DFT results

CoTaZrSi2 in I-4m2 by r2SCAN (remark: another spin order may be lower) → net magnetic moment 2.05 μB per formula unit
Zn2Na2AsP in P4mm by r2SCAN → net magnetic moment 0.00 μB per formula unit
2H-SnS2 in P-3m1 by r2SCAN+rVV10 → net magnetic moment 0.00 μB per formula unit
AlCr2ScO6 in R3 by M06 → net magnetic moment 6.0 μB per formula unit
VO5P in P4/n by r2SCAN+rVV10 → net magnetic moment 0.00 μB per formula unit
Mn4BaRbAs4 in P4/mmm by r2SCAN → net magnetic moment 0.00 μB per formula unit
MnHf29N40 in C2/m by r2SCAN (remark: the magnetic order is undecided) → net magnetic moment 3.00 μB per formula unit
Hg2Cs3F7 in I4/mmm by r2SCAN+rVV10 → net magnetic moment 0.00 μB per formula unit
Pt3La2Si in Pmm2 by revTPSS → net magnetic moment 0.00 μB per formula unit
La3As4 in P-1 by r2SCAN+rVV10 → net magnetic moment 0.00 μB per formula unit
MoFeCoGe in F-43m by WC (remark: another spin order may be lower) → net magnetic moment 2.73 μB per formula unit
K2Te3 in Pnma by r2SCAN+rVV10 → net magnetic moment 0.00 μB per formula unit
InCs3Sb2 in Immm by r2SCAN+rVV10 → net magnetic moment 0.00 μB per formula unit
Bi2GaReO8 in Pm by r2SCAN → net magnetic moment 0.00 μB per formula unit
BeSiN2 in P41212 by r2SCAN → net magnetic moment 0.00 μB per formula unit
V8Be in I4/mmm by r2SCAN (remark: the magnetic order is undecided) → net magnetic moment 0.00 μB per formula unit
LaSbS3 in P2_1/c by r2SCAN+rVV10 → net magnetic moment 0.00 μB per formula unit
Ni3Fe in C2/m by revPBE → net magnetic moment 4.73 μB per formula unit
Zn3MoN4 in Pmn21 by r2SCANh → net magnetic moment 0.00 μB per formula unit
Rh3GdB2 in P6/mmm by r2SCAN → net magnetic moment 7.28 μB per formula unit
orthorhombic Mo3Y2O12 in Pbcn by r2SCAN → net magnetic moment 0.00 μB per formula unit
NH4CdCl3-type PbRbI3 by r2SCAN+rVV10 → net magnetic moment 0.00 μB per formula unit
Yb2O2S in P-3m1 by r2SCAN (remark: the magnetic order is undecided) → net magnetic moment 0.00 μB per formula unit
Ni2Pr2I in P6_3/mmc by PBE → net magnetic moment 5.16 μB per formula unit